Calculations on La8Ge5S (space group I-4, no. 82) with r2SCAN meta-GGA yield a spontaneous magnetization of 0.048 T and an electron spin polarisation at εF of 35 %.
Calculations on N (space group P63/mmc) (+1.5% uniaxial strain along [11-20]) with HSE06+BSE yield an Eb (lowest direct exciton) of 6.227 eV, an energy of the lowest optically active exciton of 7.436 eV and a refractive index n at 589 nm with electron-hole interaction of 1.390. Measurements on unstrained N2 (solid) find a refractive index of 1.22 (at 488 nm, 60 K).
With HSEsol, we obtain for Co3Ta4 (space group P6/mmm, no. 191) a theoretical band gap of 0.00 eV.
Calculations on conduction electrons in calcium carbonate (space group P321, no. 150) with HSE06+SOC yield a maximum S²σ/τ at room temperature of 6.1 ×10¹⁰ W/(m K² s), a maximum S²σ/τ at 600 K of 17 ×10¹⁰ W/(m K² s) and a maximum S²σ/τ at 900 K of 24 ×10¹⁰ W/(m K² s).